Calculated properties

Compound & Space group & System & Functional & Remark & Result \\
\hline
pyrope (Mg₃Al₂Si₃O₁₂) & - & vacancy on the silicon sublattice (VSi), in the growth that favours it most & r2SCAN with HSE06 band edges & further charges may be stable & E_form (EF at midgap) 5.34 eV \\
tetragonal calcium magnesium bismuth nitride (Ca₂MgBiN) & P4/mmm & - & HSE06 with spin–orbit coupling & - & undoped electrical conductivity over relaxation time at 300 K 6.4 ×10¹⁸ per Ω m s; undoped electrical conductivity over relaxation time at 600 K 8.0 ×10¹⁸ per Ω m s; undoped electrical conductivity over relaxation time at 900 K 10 ×10¹⁸ per Ω m s \\